DFT results

At the r2SCAN+rVV10 level, triclinic C$_{2}$H$_{7}$GdO$_{8}$S [P$\bar{1}$] shows a cell volume of 343.9 Å³, a number of atoms in the cell of 38 and a volume per atom of 9.050 Å³. At the r2SCAN+rVV10 level, orthorhombic intermetallic Gd$_{2}$Os [Pnma] shows a unit cell volume of 286.8 Å³, a number of formula units Z of 4 and a volume per atom of 23.90 Å³. At the HSE03 level, Nb6AlGa [Pm-3] shows a cell volume V of 137.2 Å³, a number of formula units Z of 1 and a volume per atom of 17.15 Å³. According to r2SCAN0, FeSi15(CN2)8N16 [P1] has a unit cell volume of 726.3 Å³, a number of formula units Z of 1 and a volume per atom of 12.97 Å³. According to r2SCAN+rVV10, CsPaSe3 [R-3m] has a volume of the unit cell (hexagonal axes) of 1605 Å³, a number of formula units Z of 9 and a volume per atom of 35.67 Å³. At the r2SCAN+rVV10 level, trigonal hafnium zirconium nitride HfZr$_{2}$N$_{2}$ [P$\bar{3}$m1] shows a unit cell volume of 70.85 Å³ and a number of atoms in the cell of 5. At the r2SCAN+U level, monoclinic Ag3 F6 I2 Pu1 [C2/m] shows a unit cell volume of 526.8 Å³ and a number of formula units Z of 2. At the PET-OMat-S (machine-learned potential) level, cubic B4 N1 P3 [P$\bar{4}$3m] shows a unit-cell volume (8 atoms) of 81.97 Å³ and a volume per atom of 10.25 Å³. At the r2SCAN+rVV10 level, orthorhombic manganese oxide Mn$_{2}$O$_{3}$ [Iba2] shows a volume of the unit cell of 205.6 Å³ and a number of formula units Z of 4. According to PET-OMat-S (machine-learned potential), rhombohedral intermetallic SrCa$_{3}$Zn$_{6}$Ga$_{2}$ [R3m] has a cell volume (hexagonal axes) of 770.8 Å³ and a number of formula units Z of 3. At the PBEsol level, monoclinic Ge2 Ni1 Pd3 Si2 [Pm] shows a conventional cell volume of 116.4 Å³ and a number of formula units Z of 1. According to MACE-MPA-0 (machine-learned potential), rhombohedral ordered AlP$_{0.5}$As$_{0.5}$ [R3m] has a volume of the unit cell (hexagonal axes) of 263.2 Å³ and a number of atoms in the cell of 12. According to SevenNet-l3i5 (machine-learned potential), trigonal C1 Hf1 N1 Zr1 [P3m1] has a unit cell volume of 50.40 Å³ and a number of atoms in the cell of 4. According to r2SCAN, cubic lanthanum palladium sulfide LaPd$_{3}$S$_{4}$ [Pm$\bar{3}$n] has a unit cell volume (16 atoms) of 309.9 Å³. At the PET-OMat-S (machine-learned potential) level, tetragonal magnesium gold selenide MgAu$_{2}$Se$_{4}$ [I4$_{1}$/a] shows a volume of the unit cell of 641.8 Å³ and a number of formula units Z of 4. At the PET-OMat-S (machine-learned potential) level, Rb2CsTeH [P4/mmm] shows a unit cell volume (5 atoms) of 193.0 Å³.